Calculations on C₇H₁₄ClN₁₀O₆Sm (P1̄, triclinic) with r2SCAN+rVV10 shifted to the HSE06 gap yield a static index of refraction (electronic only) of 1.70, an electronic part of the relative permittivity (εel) of 2.87, a 589 nm refractive index of 1.72, a long-wavelength birefringence of 0.202, a birefringence at 589 nm of 0.217 and a V-number of 43.
With r2SCAN, we obtain for NdPt₅ (P6/mmm, hexagonal) a ΔSC (no 4f moments) of 0.11 meV, a London magnetic penetration depth with 4f moments neglected of 46 nm, a ξ (no 4f moments) of 720 nm, a phonon-enhanced Sommerfeld coefficient of 14 mJ/(K² mol of formula units), a spin-summed Fermi-level DOS of 0.64 per eV per atom and a free-carrier plasma frequency of 5.2 eV.
With HSE06 + spin-orbit coupling, we obtain for Ca5Al2Sb6 (Pbam) a Seebeck coefficient along c at zero doping and T = 300 K of 168 uV/K, a Seebeck coefficient along c at zero doping and T = 600 K of 138 uV/K and a Seebeck coefficient along c at zero doping and T = 900 K of 135 uV/K.
Calculations on Ge₃C (P4̄m2, tetragonal) with OFR2 yield a D(E) averaged from about 0.4 eV below to about 0.4 eV above EF of 0.104 states/eV per atom.
With r2SCAN, we obtain for KCu3S2 (C2/m) an energy above hull (E_hull) of 23 meV per atom, a cohesive energy of 3.65 eV per atom and a calculated density of 4.58 g/cm3. When it is measured, the density is 4.46 g/cm³ (CsAg3S2 type, X-ray density, X-ray diffraction).
With r2SCAN, we obtain for CaIrPtSi₂ (I4̄m2, tetragonal) a CIELAB lightness L* of 77, a redness (a*) of -1, a b* coordinate in CIELAB colour space of 15 and a C* (CIELAB color) of 15.
Calculations on KNbO3 (Amm2) (+1.6% biaxial strain in the (010) plane) with r2SCAN yield a lowest ω_opt(Γ) (< 0 if imaginary) of -179.8 1/cm, an orientationally averaged electronic relative permittivity εr,∞ of 4.844 and a long-wavelength refractive index n∞ averaged over polarisation directions of 2.201. Measurements on unstrained KNbO3 (Amm2) find an electronic permittivity of 4.5 (single crystal, at 1060 nm, square of refractive index at 1.06 um) and a refractive index of 2.21 (single crystal).
With HSE06, we obtain for Nb₂WReS₈ (Amm2, orthorhombic) a D(E) averaged from about 0.4 eV below to about 0.4 eV above EF of 0.237 states/eV per atom.
Calculations on CrMoIr₂ (P2/m, monoclinic) (using the CrFeIr₂ cell parameters) with PBEsol yield an average distance from each atom to its closest neighbor of 2.507 Å and an average distance from the Mo site to its 12 nearest neighbors of 2.618 Å.
With r2SCAN, we obtain for ScPdGa (Pnma, orthorhombic) a shear modulus G of 36 GPa and a modulus of elasticity in tension of 97 GPa.
Calculations on Zr₃TiIn₄Si₆Te₂ (Amm2, orthorhombic) with r2SCAN+rVV10 yield a calculated density of 6.15 g/cm3, a ΔE vs. competing phases of 39 meV per atom, a cohesive energy of 4.77 eV per atom and an electronic density of states at the Fermi level N(EF) of 0.28 per eV per atom.
Calculations on CrNb₂Te₄ (C2/m, monoclinic) with r2SCAN yield a largest spin magnetic moment in an atom-centered sphere of 3.52 μ_B.